Simulation summary

Crystal; Space group; Functional; Theoretical band gap by HISS [eV]
TlIn₇(AsF₆)₈; R3̄; HISS; 5.15